First-principles data

orthorhombic CsBiMgSe3 (Cmcm, orthorhombic) / r²SCAN+rVV10 / volume of the unit cell (Z = 4): 767.0 Å³
cubic TiFeNiGa (F-43m, cubic) / r²SCAN / cell volume V: 200.0 Å³ / number of atoms in the cell: 16
cubic Na2CdSi (F-43m, cubic) / PET-MAD-S 1.6 (machine-learned potential) / volume of the unit cell (16 atoms): 327.1 Å³
rhombohedral actinium oxyfluoride (AcOF) (R-3m, rhombohedral) / r²SCAN+D4 / unit cell volume (hexagonal axes): 315.4 Å³ / number of formula units Z: 6
CdCl2-type nickel chloride (R-3m, rhombohedral) / r²SCAN / unit cell volume (hexagonal axes): 187.4 Å³ / number of formula units Z: 3
tetragonal GeMo2C2Sn (I-4m2, tetragonal) / PET-MAD-S 1.6 (machine-learned potential) / volume of the conventional unit cell (12 atoms): 203.1 Å³
FePtPd14 (Amm2) / EAM (force field) / volume of the unit cell: 465.6 Å³ / number of formula units Z: 2
orthorhombic CaNdFeO4 (Cmc21, orthorhombic) / PBE+U / cell volume V: 367.6 Å³ / number of atoms in the cell: 28
MnPTe3 (C2/m) / rev-vdW-DF2 / cell volume V: 524.3 Å³ / number of atoms in the cell: 20
trigonal Pb3SSeTe (P3m1, trigonal) / GGA-PBEsol / unit cell volume: 174.1 Å³ / number of formula units Z: 1 / volume per atom: 29.02 Å³
K2LiBO3 (C2) / HSE / unit cell volume (28 atoms): 383.9 Å³ / volume per atom: 13.71 Å³
fluorite-type magnesium fluoride / r²SCAN+D3(BJ) / unit cell volume: 118.5 Å³ / number of atoms in the cell: 12 / volume per atom: 9.873 Å³
orthorhombic Ba2TiSnO6 (Amm2, orthorhombic) / GGA-PBEsol / cell volume V (Z = 2): 271.4 Å³
tetragonal HfZrGe2As2 (P4mm, tetragonal) / LAK / volume of the conventional unit cell: 115.5 Å³ / number of atoms in the cell: 6
monoclinic CdAlGeN3 (Cc, monoclinic) / HSEsol / unit cell volume: 284.2 Å³ / number of formula units Z: 4
orthorhombic boron arsenate (BAsO4) (C2221, orthorhombic) / r²SCAN / conventional cell volume (24 atoms): 265.7 Å³
trigonal Cd3SeTe2 (P3m1, trigonal) / PET-OMAD-S (machine-learned potential) / volume of the conventional unit cell: 192.9 Å³ / number of formula units Z: 1 / volume per atom: 32.14 Å³
tetragonal Zn4GeSiO8 (I-4, tetragonal) / r²SCAN / cell volume V: 327.0 Å³ / number of formula units Z: 2
hexagonal Hf3Si3N8 (P-6, hexagonal) / GGA-PBE / unit cell volume: 191.6 Å³ / number of formula units Z: 1
cubic LaTa4O12 (Im-3m, cubic) / r²SCAN / volume of the conventional unit cell: 489.6 Å³ / number of formula units Z: 2
cubic Th6Zr21C26 (Fm-3m, cubic) / GGA-PBEsol / cell volume (212 atoms): 2981 Å³
rhombohedral Cd2SSe (R-3m, rhombohedral) / GGA-PBEsol / volume of the conventional unit cell (hexagonal axes): 502.7 Å³ / number of formula units Z: 6
WAl2As4 (P21) / r²SCAN+rVV10 / volume of the conventional unit cell (Z = 10): 1409 Å³
ZrSi2 (Cmcm) / r²SCAN / volume of the unit cell: 201.0 Å³ / number of formula units Z: 4 / volume per atom: 16.75 Å³
tetragonal SnGeSi2 (I-42d, tetragonal) / r²SCAN / unit cell volume: 385.6 Å³ / number of formula units Z: 4
Li2PtIn (P63/mmc) / r²SCAN / volume of the unit cell (8 atoms): 140.9 Å³
rhombohedral Mg2AsCl (R3m, rhombohedral) / GGA-PBE / cell volume V (hexagonal axes): 328.4 Å³ / number of atoms in the cell: 12
tetragonal silver aluminum telluride (AgAlTe2) (P-4m2, tetragonal) / mBEEF / cell volume: 121.8 Å³ / number of atoms in the cell: 4 / volume per atom: 30.44 Å³
rhombohedral bismuth scandate (BiScO3) (R3m, rhombohedral) / GGA-PBEsol / conventional cell volume (hexagonal axes): 212.9 Å³ / number of atoms in the cell: 15 / volume per atom: 14.20 Å³
orthorhombic PdSnF8 (Imm2, orthorhombic) / HSE / volume of the unit cell: 270.2 Å³ / number of atoms in the cell: 20
rhombohedral TiW (R-3m, rhombohedral) / GGA-PBEsol / unit-cell volume (hexagonal axes): 96.61 Å³ / number of formula units Z: 3 / volume per atom: 16.10 Å³
anti-Ruddlesden-Popper Sr4Sb2O / r²SCAN+rVV10 / cell volume V (Z = 2): 423.8 Å³